| compound | symmetry | functional | remark | Pugh ratio (K/G) | longitudinal sound velocity [km s⁻¹] | v_t [km s⁻¹] | Debye velocity [km s⁻¹] | characteristic Debye temperature Θ [K] | minimum lattice contribution to the thermal conductivity [W/(m·K)] |
|---|---|---|---|---|---|---|---|---|---|
| Sc₂AuZn | #123 | r²SCAN | metallic, and in good metals electrons carry most of the heat | 1.87 | 4.71 | 2.63 | 2.93 | 328 | 0.78 |
| Ni2Te3 | R-3c | r²SCAN | metallic, and in good metals electrons carry most of the heat | 2.81 | 4.00 | 1.96 | 2.20 | 236 | 0.57 |
| MgPdSn₄ | #140 | r²SCAN | metallic, and in good metals electrons carry most of the heat | 4.38 | 3.20 | 1.34 | 1.51 | 157 | 0.40 |
| Co₂GaSe₄ | #227 | r²SCAN | metallic, and in good metals electrons carry most of the heat | 2.29 | 4.74 | 2.49 | 2.78 | 311 | 0.76 |
| Ca₂Pd₄InSn | #164 | r²SCAN | metallic, and in good metals electrons carry most of the heat | 2.13 | 3.89 | 2.09 | 2.33 | 253 | 0.60 |
| Ba₂NbMoN₅ | #36 | r²SCAN | - | 2.52 | 4.83 | 2.46 | 2.75 | 321 | 0.83 |
| ErNiB₄ | #55 | r²SCAN | metallic, and in good metals electrons carry most of the heat | 1.34 | 7.28 | 4.46 | 4.92 | 694 | 2.0 |
| Ca₂AgZn₂P₃ | #194 | r²SCAN | - | 1.67 | 5.48 | 3.16 | 3.51 | 386 | 0.89 |